Simulation summary

[r²SCAN+rVV10] tetragonal MoSi₂(110)/trigonal BaMg₂As₂(0001) (remark: this method failed a lab check: work of separation): work of separation = 1.51 J/m²
[r²SCAN] La2 Rh1 Sr1 (space group #160): nearest neighbours (La–Rh) = 2.86 Å, nearest neighbours (Sr–Sr) = 4.21 Å
[r²SCAN+rVV10] C₁₃H₁₇BrO₅S (space group #4): energy above hull = 203 meV/atom, cohesive energy = 4.60 eV/atom, density = 1.68 g/cm³
[r²SCAN] (010)-oriented alpha-strontium carbodiimide surface, SrCN₂-terminated, with SrCN₂ beneath, from the bulk band edges: surface ionization energy = 4.54 eV
[r²SCAN] Cu2 S3 Si1 (space group #44): electron Frohlich coupling = 0.272, electron polaron binding = 13 meV, electron polaron mass = 0.44 m_e, hole Frohlich coupling = 0.477, hole polaron binding = 23 meV, hole polaron mass = 1.3 m_e
[r²SCAN+rVV10] Sn3Br5F (space group C2/m): electrons per atom (filled shells, F 2p) = 5.6, band centre from the valence band top (filled shells, F 2p) = -4.71 eV
[the Bethe-Salpeter equation (on r²SCAN's bands, from HSE06's gap)] Al1 I3 Rb1 (space group #14), gap: HSE06: photon energy of the first bright exciton (counted from HSE06's gap) = 2.91 eV
[r²SCAN+rVV10] Br6 Cs1 Cu1 In1 (space group #1): energy above hull = 57 meV/atom, cohesive energy = 2.86 eV/atom, density = 4.62 g/cm³
[HSE] FeOF3 (space group P-1): theoretical band gap = 2.91 eV
[r²SCAN] F7 Ge1 In1 (space group #4): elastic constant (C46) = 7.8 GPa
[r²SCAN with HSE06 band edges] AuAl₂/AlN(0001) interface (remark: this method failed its lab check): electron barrier = 2.49 eV, hole barrier = 3.12 eV
[r²SCAN+rVV10] Ni1 Se3 Sn1 Zr1 (space group #63): interband ε2 (0.5 eV) = 4.0, interband ε2 (0.75 eV) = 3.0, interband ε2 (1 eV) = 3.5, interband ε2 (1.25 eV) = 7.4, interband ε2 (1.5 eV) = 12, interband ε2 (2 eV) = 21
[r²SCAN] H1 Si3 Y5 (space group #193): field gradient Vzz (Si) = 2.78 ×10²¹ V/m², field gradient's asymmetry (Si) = 0.12, field gradient Vzz (H) = 0.07 ×10²¹ V/m², field gradient's asymmetry (H) = 0.00, quadrupole coupling size (H) = 0.0048 MHz, highest NQR line (H) = 0.0036 MHz
[r²SCAN with spin–orbit coupling] FeSi2 (space group Cmce) (remark: The undoped crystal's own electrons and holes change the coefficient by 10 μV/K or more up to 10¹⁹ per cm³ at 900 K, and the second set's often at heavier doping and lower temperature too. Those values hang on the gap, and on giving electrons and holes the same relaxation time. HSE06 gives these bands a gap of 1.60 eV): undoped Seebeck coefficient (600 K) = 532 μV/K, undoped Seebeck coefficient (900 K) = 254 μV/K
[r²SCAN] Mn₀.₅Zn₀.₅S (space group #216), chemically disordered alloy: formation energy = -1.04 eV per atom
[r²SCAN with spin–orbit coupling] HgCr2O7 (space group P32): r2SCAN gap with the coupling = 2.11 eV